Simulation summary

At the r2SCAN+rVV10 level, LuScS2Cl2 [Pmm2, orthorhombic] shows a hole effective mass along the a axis of 0.42 m₀ and a m_h* (∥ b) of 0.75 m₀.

According to DFT (r2SCAN), InTa3O9 [Pnma, orthorhombic] has a VB1–VB2 splitting of 0.05 eV.

According to DFT (r2SCAN), La3WO6(BO3) [P6_3, hexagonal] has an ε_s of 18.

At the HSE06+D3 level, LiHgI3 [Cmc2_1, orthorhombic] shows a net magnetization of 0.0 μ_B/atom.